At the r2SCAN+rVV10 level, BaMgMnTe<sub>3</sub> (Cmcm) shows an electric field gradient V<sub>zz</sub> at Ba of -1.95 ×10²¹ V/m², an EFG asymmetry parameter η at the Ba site of 0.87, an absolute value of the nuclear quadrupole coupling constant of barium of 11.1 MHz, a highest nuclear quadrupole resonance frequency of barium of 6.24 MHz, an electric field gradient V<sub>zz</sub> at Mg of 0.153 ×10²¹ V/m² and an EFG asymmetry parameter η at the Mg site of 0.10.
At the r2SCAN+rVV10 level, C12H13NOS (P21) shows an elastic constant C<sub>46</sub> of 2.2 GPa.
According to r2SCAN, ZrPO4 (Cm) (at 300 K) has a 50% thermal conductivity accumulation frequency of 66 cm-1 and a 90% thermal conductivity accumulation frequency of 167 cm-1.
According to HSE06, the (01-15) face of 3R-CuO<sub>2</sub>Sc (a half-occupied layer of ScO<sub>2</sub> termination above Cu, from the bulk band edges) has an E<sub>vac</sub> − E<sub>VBM</sub> of 6.01 eV.
At the r2SCAN+U level, ilmenite-type MnNiO<sub>3</sub> shows an average Ni Bader charge of 1.37 e, an average Mn Bader charge of 2.00 e and an average O Bader charge of -1.12 e.
At the r2SCAN+rVV10 with HSE06 band edges level, the cubic BP(110)/orthorhombic SnS(100) heterointerface shows a CBM of the film relative to the substrate of 0.77 eV.
At the r2SCAN+rVV10 level, C<sub>6</sub>H<sub>6</sub>CuIN<sub>2</sub>O (P2<sub>1</sub>/c) shows a net magnetization of 0.00 μB/atom.
According to optB86b-vdW, C10H12As2 (P-1) (remark: doubtful) has a harmonic mean of the directional hole effective masses of 4.077 m₀.
At the r2SCAN + spin-orbit coupling level, holes in the valence band of Ba<sub>2</sub>Se<sub>2</sub>Te (I4/mmm) shows a S at carrier concentration 1e+18 cm⁻³ and T = 600 K of 688 μV/K, a S at carrier concentration 1e+19 cm⁻³ and T = 600 K of 491 μV/K, a S at carrier concentration 1e+20 cm⁻³ and T = 600 K of 299 μV/K and a S at carrier concentration 1e+21 cm⁻³ and T = 600 K of 116 μV/K.
According to r2SCAN, BiIrO<sub>6</sub>Rh (P4<sub>2</sub>nm) has an electric field gradient V<sub>zz</sub> at Bi of 19.1 ×10²¹ V/m², an absolute value of the nuclear quadrupole coupling constant of bismuth of 195 MHz, a highest nuclear quadrupole resonance frequency of bismuth of 31.8 MHz and an electric field gradient V<sub>zz</sub> at Rh of 5.00 ×10²¹ V/m².
According to r2SCAN, Ti3Nb2V2N7 (R3m) (+1.5% biaxial strain in the (0001) plane) has a lattice strain perpendicular to the (0001) planes of -1.429 %.
According to r2SCAN, HgNiO (Cmmm) has a ΔH<sub>f</sub> of -0.47 eV atom⁻¹.